First-principles data

In2 Pd1 Pt3 Te6 (P3̄m1, trigonal) by r2SCAN+rVV10 (remark: metallic, and in good metals electrons carry most of the heat) → Pugh's ratio B/G 2.16, v_l 3.21 km/s, shear sound velocity 1.72 km/s, Debye velocity 1.92 km/s, Θ_D 196 K, κ_min 0.44 W/(m K)
K2LiTiAs2 (Ibam) by r2SCAN+rVV10 → E_hull 0.0 meV/atom, E_coh 3.26 eV per atom, mass density 3.11 g/cm3
amorphous Ge25Se50Te25 by r2SCAN+rVV10 (remark: a learned potential made the glass; this method failed its lab check; its conductivities tend to be low) → Allen-Feldman thermal conductivity at 100 K 0.119 W/(m K), Allen-Feldman thermal conductivity at 150 K 0.125 W/(m K), Allen-Feldman thermal conductivity at 200 K 0.128 W/(m K), Allen-Feldman thermal conductivity at 250 K 0.130 W/(m K), Allen-Feldman thermal conductivity at 400 K 0.131 W/(m K), Allen-Feldman thermal conductivity at 500 K 0.132 W/(m K)
Ni1 Pt2 Si4 (R3̄m, rhombohedral) by DFT-PBEsol → DOS near E_F (about ±0.4 eV) 0.350 states/eV per atom